r2SCAN predicts that Y4Sc3S8 (space group C2/m) has a formation energy relative to the convex hull of 39 meV per atom, a cohesive energy of the solid of 5.72 eV/atom, an electronic DOS g(E_F) of 0.36 per eV per atom, a bare linear specific-heat coefficient γ_b of 12.8 mJ/(mol K²) and a ρ_calc of 3.97 g cm⁻³.